{"formula": "MgCoSnF6", "sg": "P312, #149", "xc": "r2SCAN+U", "B/G": 3.01, "longitudinal acoustic velocity [km s⁻¹]": 5.12, "transverse sound velocity [km s⁻¹]": 2.46, "average sound velocity [km s⁻¹]": 2.76, "Debye temperature (ΘD) [K]": 342, "minimum lattice contribution to the thermal conductivity [W/(m·K)]": 0.97}